{"formula": "Ir5Nb2Ru", "sg": "Pbam", "xc": "r²SCAN", "orbital-resolved DOS at EF for Nb 4d (eV⁻¹ per Nb atom)": 0.21, "orbital-resolved DOS at EF for Ru 4d (eV⁻¹ per Ru atom)": 0.70, "orbital-resolved DOS at EF for Ir 5d (eV⁻¹ per Ir atom)": 0.45}
{"formula": "IrRu2W", "sg": "Ama2", "xc": "r²SCAN", "orbital-resolved DOS at EF for W 5d (eV⁻¹ per W atom)": 0.31, "orbital-resolved DOS at EF for Ru 4d (eV⁻¹ per Ru atom)": 0.76, "orbital-resolved DOS at EF for Ir 5d (eV⁻¹ per Ir atom)": 0.39}
{"formula": "AsNNi2Sr", "sg": "Cmcm", "xc": "r²SCAN", "orbital-resolved DOS at EF for Sr 4d (eV⁻¹ per Sr atom)": 0.14, "orbital-resolved DOS at EF for Ni 3d (eV⁻¹ per Ni atom)": 0.62, "orbital-resolved DOS at EF for As 4s (eV⁻¹ per As atom)": 0.029, "orbital-resolved DOS at EF for As 4p (eV⁻¹ per As atom)": 0.37, "orbital-resolved DOS at EF for N 2p (eV⁻¹ per N atom)": 0.35}
{"formula": "Hf6ScZr", "sg": "Amm2", "xc": "r²SCAN", "orbital-resolved DOS at EF for Sc 3d (eV⁻¹ per Sc atom)": 0.39, "orbital-resolved DOS at EF for Hf 5d (eV⁻¹ per Hf atom)": 0.54, "orbital-resolved DOS at EF for Zr 4d (eV⁻¹ per Zr atom)": 0.61}